Li2CuPO4 [Pmn21] by DD-r²SCANH with spin-orbit coupling → excess of the least direct gap over the band gap by DD-r2SCANH 0.29 eV
Rb2Hf2O5 [C2/m] by r²SCAN → volume 19.1 Å³/atom
ordered ZnTe0.25Se0.75 [P-43m] by PET-OMAD-S (machine-learned potential) → shear modulus (Hill average) 26.86 GPa, Young's modulus (Hill average) 69.87 GPa, highest zone-centre vibration of the computed cell 203.0 cm⁻¹, energy of mixing from ZnSe and ZnTe in the F-43m structure 17.40 meV/atom, Poisson's ratio (Hill average) 0.300, longitudinal speed of sound in a polycrystal 4.148 km/s
ordered Ga0.25Al0.75Sb [I-42m] by GGA-PBEsol → mean electron mass 0.14 m_e